Calculated properties

monoclinic AsF$_{8}$K$_{2}$ [C2/m, #12]
functional: r2SCAN
distance to the convex hull: 36 meV atom⁻¹
cohesive energy: 3.50 eV atom⁻¹
theoretical density: 2.71 g/cc

rhombohedral Sr$_{3}$MgPt$_{8}$ intermetallic [R3m, #160]
functional: r2SCAN
unscreened free-electron (Drude) plasma energy: 3.99 eV
minimum unscreened ħω_p over polarizations: 3.92 eV
lowest plasmon energy ħω_pl: 22.81 eV
−ε$_{1}$/ε$_{2}$ at 633 nm: 0.35
solar absorptivity of the opaque material: 39 %
visible light transmission (VLT) through a 10 nm film: 27 %

monoclinic yttrium scandium telluride Y$_{2}$ScTe$_{4}$ [C2/m, #12]
functional: r²SCAN+rVV10
total DOS at the Fermi energy calculated with SOC: 0.24 per eV per atom

trigonal titanium cobalt zinc germanide TiCo$_{2}$ZnGe$_{2}$ [P$\bar{3}$m1, #164]
functional: vdW-DF2
calculated VBM–CBM gap: 0.00 eV

rhombohedral calcium magnesium telluride CaMgTe$_{2}$ [R$\bar{3}$m, #166]
functional: MACE-MPA-0 (machine-learned potential)
shear modulus (VRH average): 24.78 GPa
isotropic Young's modulus in the Voigt–Reuss–Hill (VRH) scheme: 61.93 GPa
single-crystal elastic constant C11: 73.53 GPa
single-crystal elastic constant C12: 26.20 GPa
single-crystal elastic constant C13: 24.23 GPa
single-crystal elastic constant C33: 74.68 GPa

CdSiAsP [I212121], As on P's site, in the growth that favours it most
functional: r²SCAN with HSE06 band edges
formation energy (charge +2, Fermi level at VBM): 0.68 eV
formation energy (charge 0, Fermi level at VBM): 0.03 eV

CaLaCoCu [Amm2], on the lattice of CaLaIrCu
functional: r2SCAN
minimum optical phonon frequency ω$_{min}$ at the Γ point (imaginary modes negative): 55.89 cm⁻¹

tetragonal scandium gold fluoride ScAuF$_{4}$ [P4/mmm, #123]
functional: PBEsol
minimum optical phonon frequency ω$_{min}$ at the Γ point (imaginary modes negative): -39.75 cm⁻¹

P4/nmm BiOF(001) on Fm-3m CaF2(110)
functional: r²SCAN+rVV10 with HSE06 band edges
valence band offset E$_{v}$(BiOF) − E$_{v}$(CaF$_{2}$): 1.79 eV
conduction band offset E$_{c}$(BiOF) − E$_{c}$(CaF$_{2}$): -3.50 eV

graphite/ML PbI$_{2}$
functional: r²SCAN+rVV10
unrelaxed work of adhesion: 0.219 J m⁻²
contact work function: 4.28 eV
vacuum level with the sheet relative to that without it: 0.0956 eV

K0.5Ag0.5Ta0.75Sb0.25O3/La0.5Bi0.5Ga0.75Sc0.25O3 on SrTiO3(001)
functional: a dielectric-dependent hybrid+SOC
valence band offset E$_{v}$(K$_{0.5}$Ag$_{0.5}$Ta$_{0.75}$Sb$_{0.25}$O$_{3}$) − E$_{v}$(La$_{0.5}$Bi$_{0.5}$Ga$_{0.75}$Sc$_{0.25}$O$_{3}$): -0.672 eV
calculated E$_{g}$(K$_{0.5}$Ag$_{0.5}$Ta$_{0.75}$Sb$_{0.25}$O$_{3}$): 3.813 eV
calculated E$_{g}$(La$_{0.5}$Bi$_{0.5}$Ga$_{0.75}$Sc$_{0.25}$O$_{3}$): 3.938 eV

monoclinic calcium tungsten nitride Ca$_{2}$W$_{2}$N$_{5}$ [C2/m, #12]
functional: r2SCAN
formation energy per atom: -0.94 eV atom⁻¹